Calculated properties

| Crystal | Symmetry | System | Functional | Remark | Result |
|---|---|---|---|---|---|
| tetragonal NbCoIrGa | I4̄m2, no. 119 | - | r²SCAN | - | net moment 0.00 μB per atom |
| cubic Sc2O3 | Ia-3 | N on O's site next to Zr on Sc's site | HSE | N_O–Zr_Sc(+5) has rearranged away from the named sites; N_O–Zr_Sc(+5) may not be converged; shallow levels aren't counted | highest stable charge 5 e |
| triclinic KNiH₉C₂O₁₀ | P1̄, no. 2 | - | r²SCAN+U | - | field gradient Vzz (K) -1.89 ×10²¹ V/m²; field gradient's asymmetry (K) 0.99; quadrupole coupling size (K) 2.76 MHz; highest NQR line (K) 1.59 MHz; field gradient Vzz (Ni) 0.94 ×10²¹ V/m²; field gradient's asymmetry (Ni) 0.77 |
| tetragonal Ba₂MgAg₄Ga₃ | P4̄m2, no. 115 | - | r²SCAN | - | mean Bader basin volume (Ba) 27.4 Å³; mean Bader basin volume (Mg) 9.2 Å³; mean Bader basin volume (Ag) 27.4 Å³; mean Bader basin volume (Ga) 22.2 Å³ |
| trigonal Pt₂Zn₂Ga | P3̄m1, no. 164 | - | r²SCAN | - | calculated band gap 0.00 eV |
| monoclinic MoC₃OS₂Cl₇ | Pc, no. 7 | - | r²SCAN+U+rVV10 | - | energy above hull 121 meV/atom; density 2.46 g/cm³ |
| monoclinic K₂Zn₃SnP₄ | Cm, no. 8 | - | r²SCAN | - | field gradient Vzz (Sn) -5.88 ×10²¹ V/m²; field gradient's asymmetry (Sn) 0.06 |
| monoclinic Ag₂Hg₄InGaSe₈ | Pm, no. 6 | - | MS0 | doubtful: it includes the strain energy of another functional's geometry | energy of formation -0.31 eV per atom |
| tetragonal VCoIr₂ | P4/mmm, no. 123 | - | r²SCAN | - | permittivity at 633 nm (ε1) -4.8; permittivity at 633 nm (ε2) 48 |
| ScHf3Te8 | R-3m | - | r²SCAN+rVV10 | - | width of hyperbolic range 0.00 eV; mean interband ε2 from 800 to 2500 nm 5.8 |
| tetragonal Pb₂C | I4̄m2, no. 119 | - | PET-OMat-S (machine-learned potential) | - | lowest optical phonon at the zone centre (negative if imaginary) 27.28 cm⁻¹ |
| Ti3NTe | Cmcm | - | r²SCAN | - | magnetisation 0.056 T; spin polarisation at Fermi level -16 % |
| NaCd2GaS4 | I-42m | - | r²SCAN | - | energy of formation -0.96 eV per atom |
| BaTiO₃(100) (P4mm) with a KMgF₃(100) (Pm3̄m) overlayer | - | - | r²SCAN+rVV10 | - | work of separation 1.88 J/m²; shortest distance across 2.02 Å; interface dipole 1.58 eV |
| orthorhombic IrGa₂Al | Cmcm, no. 63 | - | r²SCAN | - | quadrupole coupling size (Al) 17.9 MHz; highest NQR line (Al) 4.78 MHz |
| monoclinic CsTa(PO₄)₂ | C2/m, no. 12 | (112̄) surface plane, top layer 2 O, then O, from the bulk band edges | r²SCAN | - | surface electron affinity 4.25 eV |
| trigonal Cs₃Bi₂Br₉ | P3̄m1, no. 164 | oxygen substituting for bromine (OBr), 3e site at (0.5, 0, 0), most favorable growth conditions for the defect | r²SCAN+rVV10 with HSE06 band edges | - | formation energy with Fermi level at valence band top (charge -1) 2.95 eV |
| SrFe2(SO3)4 | P2/m | - | r²SCAN+U | - | electrons per atom (filled shells, Fe 3d) 5.6; band centre from the valence band top (filled shells, Fe 3d) -6.28 eV; electrons per atom (filled shells, S 3p) 2.1; band centre from the valence band top (filled shells, S 3p) -5.13 eV; electrons per atom (filled shells, O 2p) 5.0; band centre from the valence band top (filled shells, O 2p) -3.58 eV |
| monoclinic TlCoNbS₃ | P2₁/m, no. 11 | - | r²SCAN shifted to the HSE06 gap | - | calculated onset above band gap 0.14 eV; onset of direct absorption at 10 per μm 1.06 eV; direct absorption at 589 nm 19 per μm; efficiency of an ideal solar cell 0.5 μm thick by direct absorption 25.7 % |
| LaYAgAl | P4mm | - | r²SCAN | - | volume 25.6 Å³ per atom |
| tetragonal KTlTe₂ | I4/mcm, no. 140 | indium substituting for thallium (InTl), substituted fraction x = 1/8 | HSE | - | calculated widest gap near the Fermi level 0.928 eV; calculated gap between filled and empty levels 0.928 eV |
| amorphous zirconium hafnium oxide (Hf/(Zr+Hf) = 0.36) | - | - | r²SCAN+rVV10 | a learned potential made the glass | harmonic heat capacity (500 K) 0.433 J/(g K); harmonic heat capacity (600 K) 0.447 J/(g K) |
| tetragonal CrMnCo₄Al₂ | P4/mmm, no. 123 | - | r²SCAN | - | volume 11.4 Å³ per atom |
| orthorhombic KNa₂Sn₂Cl₇ | Imm2, no. 44 | - | r²SCAN+rVV10 shifted to the HSE06 gap | - | refractive index at 589 nm (along a) 2.30; refractive index at 589 nm (along b) 2.03; refractive index at 589 nm (along c) 2.09 |
| tetragonal Ge₃Si₇ | I4̄m2, no. 119 | neutral silicon vacancy (VSi) (site 2 of 4), silicon-rich, 50 atoms/cell | r²SCAN+rVV10 | - | defect formation energy 4.05 eV |
| orthorhombic Pd₃Pt₂Zn | Cmmm, no. 65 | - | r²SCAN | - | bulk modulus 203 GPa |
| Hf₀.₂₅₉Zr₀.₇₄₁Se₂ | P3̄m1, no. 164 | random substitutional alloy | HSE | - | calculated band gap 1.00 eV |
| tetragonal Mo₅Si₃ | - | dilute Cr dopant | r²SCAN | it replaces Mo | heat of solution at saturation 0.11 eV; change of volume -3.8 Å³ per solute atom; solute moment 1.3 μB |
| orthorhombic Ti₅TaFe₆ | Cmmm, no. 65 | - | r²SCAN | - | elastic constant (C44) 84.0 GPa; elastic constant (C55) 83.8 GPa; elastic constant (C66) 94.8 GPa |
| CsRbCuP | P21/m | - | r²SCAN+rVV10 | - | electrons per atom (filled shells, P 3p) 4.7; band centre from the valence band top (filled shells, P 3p) -1.79 eV |
| tetragonal BaAg₂BS₄ | I4̄2m, no. 121 | - | r²SCAN | - | field gradient Vzz (B) 0.19 ×10²¹ V/m²; field gradient's asymmetry (B) 0.00; quadrupole coupling size (B) 0.184 MHz; highest NQR line (B) 0.092 MHz; field gradient Vzz (S) -11.8 ×10²¹ V/m²; field gradient's asymmetry (S) 0.13 |
| orthorhombic Ca₂AuCu | Amm2, no. 38 | - | HSEsol+SOC | - | density of states within about 0.2 eV of the Fermi level 0.439 states/eV per atom; mean Fermi velocity 5.882 10⁵ m/s |